formula & space group & case & method & remark & result \\
\hline
C$_{14}$H$_{28}$N$_2$O$_{12}$Zn & P$\bar{1}$ & - & r²SCAN+rVV10 shifted to the HSE06 gap & - & zero-frequency electronic refractive index 1.65; electronic part of the relative permittivity (ε$_{el}$) 2.72; optical constant n at 589 nm 1.68; Δn (long-wavelength limit) 0.286; birefringence at 589 nm 0.320; Abbe no. 31 \\
Zr3AuAl3Si2 & P-62m & - & DFT-LDA & - & mean atomic volume 16.8 Å3/atom \\
Al$_2$Si$_2$O$_7$ & C2/m & Al$_{\mathrm{Si}}$ & hybrid DFT (HSE06) & The perfect crystal gains by a distortion that a defect or a carrier set off in another calculation, so it is probably unstable at 0 K, and these numbers are for the undistorted form & (0/-1) CTL above the VBM 1.69 eV; (0/-1) CTL below the CBM 5.60 eV \\
vertical CaI$_2$/MoSi$_2$N$_4$ heterostructure of monolayers & - & - & HSE06 with r²SCAN's spin-orbit shift & - & calculated band gap of the bottom layer 2.40 eV; calculated band gap of the top layer 4.65 eV \\
K$_3$Ir(CN)$_6$ & Pbcn & - & DFT (r2SCAN) & - & E$_{hull}$ 0.0 meV per atom; atomisation energy per atom 5.57 eV per atom; D$_{calc}$ 2.56 g/cm^3; formation enthalpy with spin-orbit coupling -0.309 eV per atom \\
TlV2Br6 & C2/m & - & hybrid DFT (HSE06) & - & largest absolute integrated magnetization in any V atomic sphere 2.52 Bohr magnetons \\
Fr3MnH5 & I4/mcm & - & r²SCAN+rVV10 & - & magnitude of m$_s$(Mn) with SOC 3.43 Bohr magnetons \\
Sn$_3$Ge$_2$Si & Imm2 & - & DFT (PBEsol) & - & lowest zone-center optical phonon frequency (negative if imaginary) 53.50 cm-1; directionally averaged lattice thermal conductivity κ$_L$ at 300 K 17.43 W m⁻¹ K⁻¹; average lattice thermal conductivity of the isotopically pure crystal at 300 K 18.89 W m⁻¹ K⁻¹ \\
CoFeRhO$_4$ & P4$_1$22 & - & r²SCAN+U & - & valence-band hole effective mass within the ab plane 2.6 m_e; c-axis hole mass m$_h$,c 4.4 m_e \\
La$_5$Sn$_3$Br & P6$_3$/mcm & - & DFT (r2SCAN) & - & absorptive part of the interband relative permittivity at 0.5 eV 21; absorptive part of the interband relative permittivity at 0.75 eV 18; absorptive part of the interband relative permittivity at 1 eV 23; absorptive part of the interband relative permittivity at 1.25 eV 19; absorptive part of the interband relative permittivity at 1.5 eV 17; absorptive part of the interband relative permittivity at 2 eV 14 \\
YOsIr & Imma & (101) surface & DFT (r2SCAN) & - & surface energy 2.09 J m⁻² \\
ZrCrFe & C2/m & - & DFT (r2SCAN) & - & mean Bader effective charge Q$_B$ of Zr 1.24 e; mean Bader effective charge Q$_B$ of Cr -0.32 e; mean Bader effective charge Q$_B$ of Fe -0.93 e \\
Ti$_2$NbSe$_6$ & C2/m & - & r²SCAN+rVV10 & - & absorptive part of the interband relative permittivity at 0.5 eV 15; absorptive part of the interband relative permittivity at 0.75 eV 11; absorptive part of the interband relative permittivity at 1 eV 13; absorptive part of the interband relative permittivity at 1.25 eV 16; absorptive part of the interband relative permittivity at 1.5 eV 16; absorptive part of the interband relative permittivity at 2 eV 5.3 \\
LaNi$_6$Si$_4$ & P$\bar{6}$m2 & - & DFT (r2SCAN) & - & mean imaginary dielectric constant ε₂ due to interband transitions at wavelengths of 800 to 2500 nm 33 \\
Fr$_2$Na$_3$Br$_5$ & C2/m & V$_{\mathrm{Na}}^{0}$ (6-fold site), 30-atom supercell & hybrid DFT (HSE06) & - & calculated largest eigenvalue gap in the neighborhood of the Fermi level 4.604 eV; total spin moment m$_s$ of the cell 1 Bohr magnetons; largest local spin magnetic moment μ$_{spin}$ 0.184 Bohr magnetons \\
KLiBa2Ag2Po3Te3 & Pmmn & no spin & r²SCAN+rVV10 & - & heat of formation -1.06 eV per atom \\